First-principles data

Calculations on CuMnRhSe4 (space group Imma) with DFT-r2SCAN yield an energy above hull of 0.0 meV/atom, a cohesive energy of 3.81 eV/atom, a states at Fermi level of 0.36 per eV per atom, an unenhanced Sommerfeld coefficient of 6.02 mJ/(mol K²) and a density of 6.44 g/cm³.
Calculations on La3Ag4Au4 (space group Immm) with DFT-r2SCAN yield an energy above hull of 36 meV/atom, a cohesive energy of 3.91 eV/atom, a states at Fermi level of 0.52 per eV per atom, an unenhanced Sommerfeld coefficient of 13.5 mJ/(mol K²), a density of 10.5 g/cm³ and a formation energy with spin-orbit coupling of -0.564 eV/atom.